Calculated properties

With DFT-r2SCAN, we obtain for Mg₃ZnSTe₃ (#160) a volume of the conventional unit cell (hexagonal axes) of 707.4 Å³, a number of formula units Z of 3 and a volume per atom of 29.48 Å³.
Calculations on W₂GeSi₃ (#11) with DFT-r2SCAN yield a volume of the conventional unit cell of 165.8 Å³ and a number of formula units Z of 2.
With DFT (LDA), we obtain for PtPd (Pmmn) a volume of the conventional unit cell of 57.46 Å³, a number of formula units Z of 2 and a volume per atom of 14.36 Å³.
With DFT-PBEsol, we obtain for nickel zinc sulfide (NiZnS₂) (#12) a volume of the conventional unit cell (Z = 2) of 125.7 Å³ and a volume per atom of 15.71 Å³.